DFT results

Formula  Symmetry  System  Theory  Result
Mn$_3$P$_4$  C2/m  double counting: fixed, kelvin: 600  PBEsol+DMFT at 600 K with a fixed double counting  proportion of states on the magnetic ions at the poorer edge of the DMFT band gap, defined as 0 if the gap is absent or set by a broad band 0.0 %
hexagonal NiS  -  j: 1.5, double counting: following, kelvin: 600  PBEsol+DMFT at 600 K with J = 1.5 eV  proportion of states on the magnetic ions at the poorer edge of the DMFT band gap, defined as 0 if the gap is absent or set by a broad band 44 %
CoNi7H  F-43m  double counting: fixed, kelvin: 600  PBEsol+DMFT at 600 K with a fixed double counting  proportion of states on the magnetic ions at the poorer edge of the DMFT band gap, defined as 0 if the gap is absent or set by a broad band 0.0 %; average long-lived magnetic moment of the Co atoms from DMFT 1.5 μB
AlB2-type CrB$_2$  -  j: 0.8, double counting: fixed, kelvin: 600  PBEsol+DMFT at 600 K with J = 0.8 eV and a fixed double counting  proportion of states on the magnetic ions at the poorer edge of the DMFT band gap, defined as 0 if the gap is absent or set by a broad band 0.0 %